r2SCAN+D3(BJ) predicts that Mg2In2Se5 (P-3m1, #164) has a lowest ω_opt(Γ) (< 0 if imaginary) of 25.47 1/cm, a direction-averaged lattice contribution to the thermal conductivity at 300 K of 3.970 W/m-K, a basal-plane (⊥ c) lattice thermal conductivity at T = 300 K of 5.503 W/m-K, a κL along the c axis at 300 K of 0.905 W/m-K and a mean phonon thermal conductivity κph at 300 K, excluding phonon-isotope scattering of 4.027 W/m-K.

PBEsol gives ZrScInAl (I4/mmm, #139) a lowest ω_opt(Γ) (< 0 if imaginary) of 107.0 1/cm.